## Ag2HgSnTeS3 in Cm
HSEsol results
cell volume (16 atoms): 411.8 Å³

## Ni4Si6Zr3 in I4/mmm, #139
PBE results
volume of the conventional unit cell (26 atoms): 381.7 Å³

## N4NbTi2V in Pmmm, #47
r2SCAN results
unit cell volume (8 atoms): 77.16 Å³

## Mg2PbPd9 in I4mm, #107
r2SCAN results
cell volume: 378.2 Å³
number of formula units Z: 2